DFT results

Q: What does r2SCAN+SOC give for valence-band holes in InGaN2 (I-42d) (remark: The undoped crystal's own electrons and holes change the coefficient by 10 μV/K or more up to 10¹⁹ per cm³ at 900 K, and the second set's often at heavier doping and lower temperature too. Those values hang on the gap, and on giving electrons and holes the same relaxation time. r2SCAN usually makes a gap too narrow. HSE06 gives these bands a gap of 1.50 eV)?
A: The 600 K Seebeck coefficient when doped to 1e+18 carriers per cubic centimeter is 713 uV/K, the 600 K Seebeck coefficient when doped to 1e+19 carriers per cubic centimeter is 517 uV/K, the 600 K Seebeck coefficient when doped to 1e+20 carriers per cubic centimeter is 322 uV/K and the 600 K Seebeck coefficient when doped to 1e+21 carriers per cubic centimeter is 144 uV/K.

Q: What does r2SCAN give for Ag3Zn3Al2 (C2/m)?
A: The bulk elastic modulus is 92 GPa.